DFT results

[r2SCAN+rVV10] CoV2S6 (C2/m): quadrupole coupling size (V) = 2.36 MHz, highest NQR line (V) = 0.486 MHz
[DFT-r2SCAN] ScHf4C3N2 (R-3m, rhombohedral): quadrupole coupling size (N) = 0.275 MHz, highest NQR line (N) = 0.206 MHz
[DFT-r2SCAN] AcPdSbH (P3m1): quadrupole coupling size (H) = 0.024 MHz, highest NQR line (H) = 0.018 MHz
[DFT-r2SCAN] CsKPdF6 (P3m1): quadrupole coupling size (K) = 0.558 MHz, highest NQR line (K) = 0.279 MHz